First-principles data

Formula & Symmetry & Theory & Remark & RPA energy difference ΔE = E(AFM) − E(FM) [meV per magnetic atom] \\
\hline
AgGeF6 & P-1 & the RPA on the spins' coupling (on r2SCAN+U's orbitals) & too small to rank the orders & 0.0 \\